First-principles data

crystal; space group; method; result
zinc thioaluminate; Pm, no. 6; r²SCAN; "avg. Bader charge (Zn) 0.96 e; avg. Bader charge (Al) 2.34 e; avg. Bader charge (S) -1.41 e"
CaEuAl3O7 (calcium europium aluminum oxide); P21, no. 4; r²SCAN; "avg. Bader charge (Ca) 1.65 e; avg. Bader charge (Eu) 2.16 e; avg. Bader charge (Al) 2.55 e; avg. Bader charge (O) -1.64 e"
intermetallic DyCdGa; P-62m, no. 189; r²SCAN; "avg. Bader charge (Dy) 1.46 e; avg. Bader charge (Cd) -0.38 e; avg. Bader charge (Ga) -1.08 e"
CH7N7O4; Pc, no. 7; r2SCAN+rVV10; "avg. Bader charge (C) 1.84 e; avg. Bader charge (H) 0.48 e; avg. Bader charge (O) -0.51 e; avg. Bader charge (N) -0.45 e"
C16H13Br2NO; P21/m, no. 11; r2SCAN+rVV10; "avg. Bader charge (C) 0.10 e; avg. Bader charge (H) 0.09 e; avg. Bader charge (O) -1.21 e; avg. Bader charge (N) -1.29 e; avg. Bader charge (Br) -0.08 e"
Sr2V2O4(SeO3)3; P21/c, no. 14; r²SCAN; "avg. Bader charge (Sr) 1.71 e; avg. Bader charge (V) 2.27 e; avg. Bader charge (Se) 2.09 e; avg. Bader charge (O) -1.09 e"
intermetallic La5In; Cmmm, no. 65; r²SCAN; "avg. Bader charge (La) 0.32 e; avg. Bader charge (In) -1.61 e"
intermetallic Mg4Ag5Au; C2/m, no. 12; r²SCAN; "avg. Bader charge (Mg) 1.57 e; avg. Bader charge (Ag) -0.92 e; avg. Bader charge (Au) -1.68 e"
intermetallic Au3SnBi2; Cmcm, no. 63; r2SCAN+rVV10; "avg. Bader charge (Au) -0.58 e; avg. Bader charge (Sn) 0.73 e; avg. Bader charge (Bi) 0.51 e"
Sr8Au2P; P-1; r²SCAN; "avg. Bader charge (Sr) 0.85 e; avg. Bader charge (Au) -2.12 e; avg. Bader charge (P) -2.23 e"
Li2Rh3B2 (lithium rhodium boride); Pbam, no. 55; r²SCAN; "avg. Bader charge (Li) 0.85 e; avg. Bader charge (Rh) -0.52 e; avg. Bader charge (B) -0.07 e"
intermetallic Ba3SrAu3; P21/m, no. 11; r²SCAN; "avg. Bader charge (Ba) 0.99 e; avg. Bader charge (Sr) 1.39 e; avg. Bader charge (Au) -1.45 e"
Pd6Cu5Ge (palladium copper germanide); Cmmm, no. 65; r²SCAN; "avg. Bader charge (Pd) -0.29 e; avg. Bader charge (Cu) 0.24 e; avg. Bader charge (Ge) 0.53 e"
CsCuUTe3 (cesium copper uranium telluride); Cmcm, no. 63; r2SCAN+rVV10; "avg. Bader charge (Cs) 0.78 e; avg. Bader charge (Cu) 0.17 e; avg. Bader charge (U) 1.77 e; avg. Bader charge (Te) -0.90 e"
GdTa7O19 (gadolinium tantalum oxide); P-6c2, no. 188; r²SCAN; "avg. Bader charge (Gd) 2.27 e; avg. Bader charge (Ta) 3.08 e; avg. Bader charge (O) -1.25 e"
intermetallic Gd2Ir3Al9; Cmcm, no. 63; r²SCAN; "avg. Bader charge (Gd) 1.39 e; avg. Bader charge (Ir) -5.02 e; avg. Bader charge (Al) 1.37 e"